Simulation summary

According to r²SCAN, Sc$_{2}$Zr$_{3}$Si$_{4}$ [#14] has a density of 4.75 g/cm³, an energy above competing phases of 54 meV/atom, a cohesive energy of 5.73 eV/atom and a states at Fermi level of 0.77 per eV per atom. According to r²SCAN+D4, C$_{2}$HPN$_{2}$ [#8] has a density of 1.34 g/cm³. Experiment gives Cu3V2O8 (P-1) a density of 4.5 g/cm³ (mcbirneyite, calculated from X-ray cell). According to r²SCAN+U, alpha-Cu$_{3}$V$_{2}$O$_{8}$ has a density of 4.50 g/cm³. At the r²SCAN level, Ti5Sn4 [P63/mcm] shows a density of 6.92 g/cm³, an energy above competing phases of 17 meV/atom, a cohesive energy of 4.43 eV/atom and a states at Fermi level of 0.47 per eV per atom. At the r²SCAN level, RbGdO$_{2}$ [#166] shows a density of 6.44 g/cm³, an energy above competing phases of -119 meV/atom and a cohesive energy of 5.48 eV/atom. As measured, TiO2 (I41/amd) has a density of 3.9 g/cm³ (anatase, theoretical density) and a cohesive energy of 6.5625 eV per atom (anatase, 0 K). At the r²SCAN level, anatase (TiO$_{2}$) shows a density of 3.88 g/cm³ and a cohesive energy of 6.78 eV/atom. At the r²SCAN level, Rb2La2Ti3O10 [I4/mmm] shows a density of 5.38 g/cm³, an energy above competing phases of -17 meV/atom and a cohesive energy of 6.35 eV/atom. According to GGA-PBE, Ca$_{4}$Ti$_{3}$O$_{10}$ [#139] has a density of 3.75 g/cm³, an energy above competing phases of 47 meV/atom and a cohesive energy of 6.29 eV/atom. Experimentally, FeNiPt2 (P4/mmm) has a density of 15.39 g/cm³ (ferronickelplatinum, calculated from X-ray cell). At the r²SCAN level, FeNiPt$_{2}$ [#123] shows a density of 15.49 g/cm³, an energy above competing phases of -25 meV/atom, a cohesive energy of 5.47 eV/atom and a states at Fermi level of 0.54 per eV per atom. At the r²SCAN level, K$_{3}$Pb$_{3}$BiO$_{6}$ [#146] shows a density of 5.68 g/cm³, an energy above competing phases of 74 meV/atom and a cohesive energy of 3.68 eV/atom. According to r²SCAN+U, CoNbO$_{4}$ [#13] has a density of 5.96 g/cm³. At the r²SCAN level, LiTb$_{2}$CdPb$_{2}$ [#156] shows a density of 9.38 g/cm³, an energy above competing phases of 43 meV/atom and a states at Fermi level of 0.41 per eV per atom.